Hf4ON (space group I4_1md); r²SCAN; unscreened intraband plasma energy 3.66 eV; lowest unscreened intraband plasma energy over electric-field directions 2.93 eV; ħω of the lowest plasmon 16.76 eV; solar absorptance αs (opaque) 50 %; luminous transmittance of a 10 nm thick film 35 %; spectral width of the indefinite-permittivity range 0.00 eV
ZrTiNb (space group C2/m); r²SCAN; unscreened intraband plasma energy 3.43 eV; lowest unscreened intraband plasma energy over electric-field directions 2.75 eV; ħω of the lowest plasmon 9.81 eV; plasmonic quality factor −ε1/ε2 at 633 nm 0.20; solar absorptance αs (opaque) 35 %; luminous transmittance of a 10 nm thick film 20 %
Sc3CNS (space group P-3m1); r²SCAN; unscreened intraband plasma energy 2.50 eV; lowest unscreened intraband plasma energy over electric-field directions 0.18 eV; ħω of the lowest plasmon 14.18 eV; solar absorptance αs (opaque) 65 %; luminous transmittance of a 10 nm thick film 46 %; spectral width of the indefinite-permittivity range 0.38 eV
Pt6Cu5B (space group Immm); r²SCAN; unscreened intraband plasma energy 5.18 eV; lowest unscreened intraband plasma energy over electric-field directions 4.75 eV; plasmonic quality factor −ε1/ε2 at 633 nm 0.22; solar absorptance αs (opaque) 34 %; luminous transmittance of a 10 nm thick film 21 %; spectral width of the indefinite-permittivity range 0.00 eV